Calculated properties

hexagonal CaMg7 in #187 was studied in LDA, where its volume of the conventional unit cell equals 188.1 Å³ and its number of formula units Z equals 1.
cubic Lu3GaN in #221 was studied in r²SCAN, where its volume of the conventional unit cell equals 96.00 Å³ and its number of formula units Z equals 1.
Within r2SCAN+D3(BJ), orthorhombic HgSe (mercury selenide) in #62 is found to have a cell volume V of 219.0 Å³, a number of atoms in the cell of 8 and a volume per atom of 27.38 Å³.
tetragonal CoPtCu2 in #119 was studied in r²SCAN, where its volume of the conventional unit cell equals 100.1 Å³ and its number of formula units Z equals 2.
rhombohedral Ti3MoC4 in #166 was studied in r²SCAN, where its volume of the unit cell (hexagonal axes, Z = 3) equals 243.6 Å³ and its volume per atom equals 10.15 Å³.
tetragonal HfTa2Fe in #123 was studied in SevenNet-l3i5 (machine-learned potential), where its cell volume V equals 69.58 Å³, its number of atoms in the cell equals 4 and its volume per atom equals 17.39 Å³.
tetragonal CuIn5S4Se4 in #111 was studied in OFR2, where its volume of the unit cell equals 359.0 Å³ and its number of formula units Z equals 1.
Within r2SCAN+rVV10, Mg2PbI6 in C2/m is found to have a unit cell volume of 673.4 Å³ and a number of atoms in the cell of 18.
monoclinic CsC4O3SF9 in #4 was studied in r2SCAN+rVV10, where its cell volume V (36 atoms) equals 504.0 Å³.
Within r²SCAN, AuCu3-type LuPt3 is found to have a unit cell volume (Z = 1) of 66.52 Å³ and a volume per atom of 16.63 Å³.
Within r²SCAN, tetragonal Cs2MnF4 (cesium tetrafluoromanganate(II)) in #139 is found to have a volume of the unit cell of 275.1 Å³ and a number of formula units Z of 2.
hexagonal BaSrO2 in #187 was studied in AM05, where its unit cell volume equals 74.14 Å³ and its number of formula units Z equals 1.